The (010) surface of BaLaAgTe₃ in Cmcm (Ba-terminated, with 2 Te beneath, from the bulk band edges) was studied in r²SCAN+rVV10, where its surface ionization energy equals 3.43 eV. Within r²SCAN+rVV10, TaNi₄P₂ in P4₂/mnm is found to have a ρ of 9.93 g/cm3, an energy above the convex hull of competing phases of 0 meV/atom, a cohesion energy of 5.63 eV/atom and a N(E_F) of 0.61 per eV per atom. Within r2SCAN, Ba₅InGa₂ in I4/mcm is found to have a cell parameter a of 8.857 Å and a unit-cell edge length c of 17.29 Å. Li2HfMoO6 in R3 was studied in TASK, where its calculated offset of the lowest direct gap above the band gap from the TASK meta-GGA equals 0.08 eV. Within r2SCAN, TiNbZn₆ in P4/mmm is found to have a Ti-site V_zz of -0.21 ×10²¹ V/m², an EFG asymmetry (Ti) of 0.00, a Ti quadrupolar coupling constant C_Q (absolute value) of 1.23 MHz, a highest NQR transition frequency for Ti of 0.263 MHz, a Nb-site V_zz of -0.60 ×10²¹ V/m² and an EFG asymmetry (Nb) of 0.00. Within PBEsol, α-SrSiO₃ in C2/c (biaxial ε_∥ = +3.6%, (001) plane) is found to have a static k value of 8.6. Experiment gives unstrained SrSiO3 (C2/c) a static permittivity of 7 (approximate value). LiCaAs in Pnma was studied in optB86b-vdW, where its volume per atom equals 20.2 Å³/atom. The (101) surface of YRh₄ZnIn₂ in P4/mmm (Rh-terminated, with 2 In beneath) was studied in r2SCAN, where its vacuum work function equals 4.57 eV.